Simulation summary

Within DFT-LDA, the indium gallium nitride In2GaN3 [P-3m1, No. 164] is found to have a theoretical min. direct gap of 0.726 eV.

Within r²SCAN, BeZnSTe [R3m, No. 160] is found to have a theoretical min. direct gap of 1.425 eV.